Computed values

r2SCANh gives RbLaS2 (space group #160) a theoretical min. direct gap of 3.932 eV.